Computed values

WMnKBr6 in P222_1 by r²SCAN+U+rVV10 -> unit cell volume (18 atoms) 574.9 Å³, volume per atom 31.94 Å³
Sn2PdSr in Pnma by DFT (PBEsol) -> volume of the unit cell 388.3 Å³, number of atoms in the cell 16
C4H5N3O2 in P1 by r²SCAN+D3(BJ) -> cell volume 130.0 Å³, number of atoms in the cell 14
BiRhTb in P6_3mc by r2SCAN meta-GGA -> unit cell volume 137.6 Å³, number of formula units Z 2
Ba2CePoO6 in R-3 by r2SCAN meta-GGA -> cell volume (hexagonal axes, 30 atoms) 512.1 Å³
LiCaSi in P-6m2 by r²SCAN+rVV10 -> volume of the unit cell (3 atoms) 62.40 Å³, volume per atom 20.80 Å³
GaInMo2O6 in Pm by DFT (PBEsol) -> cell volume 129.2 Å³, number of atoms in the cell 10
NiZrWN4 in P1 by r2SCAN meta-GGA -> unit-cell volume (28 atoms) 339.9 Å³
VScSi4 in F222 by MACE-MPA-0 (machine-learned potential) -> unit cell volume (Z = 4) 341.7 Å³
monoclinic Li2CO3 by r²SCAN+rVV10 -> cell volume V (24 atoms) 227.8 Å³
Zr3VC3N in R3m by r2SCAN meta-GGA -> volume of the unit cell (hexagonal axes) 282.4 Å³, number of atoms in the cell 24
InS in Pnnm by r2SCAN meta-GGA -> volume of the conventional unit cell 199.1 Å³, number of atoms in the cell 8
Au2CdPd in F222 by DFT (PBEsol) -> cell volume V 267.7 Å³, number of formula units Z 4
Nb3Hf5 in R-3m by r2SCAN meta-GGA -> unit cell volume (hexagonal axes, 24 atoms) 495.6 Å³, volume per atom 20.65 Å³
Li2YScI8 in C2/m by PET-OMat-S+D3(BJ) (machine-learned potential) -> unit cell volume (24 atoms) 829.9 Å³, volume per atom 34.58 Å³
Pd2Sc3Y4 in C2/m by r2SCAN meta-GGA -> cell volume 474.5 Å³, number of atoms in the cell 18, volume per atom 26.36 Å³